First-principles data

When In5NPSb3 (Cm) is calculated with r2SCAN, the cell volume V (Z = 2) is 566.4 Å³.

We ran rVV10 on N2H8AtCl (F-43m) and found that its volume of the conventional unit cell is 574.3 Å³ and its number of atoms in the cell is 48.